## tetragonal SrPdAuGa2 [I-4m2, No. 119]
r²SCAN results
energy above the convex hull: 41 meV atom⁻¹
cohesion energy: 3.67 eV/atom
electronic DOS g(EF): 0.40 per eV per atom
bare Sommerfeld coefficient: 4.70 mJ/(mol K²)
density: 8.45 g/cm³
E_form (SOC): -0.679 eV/atom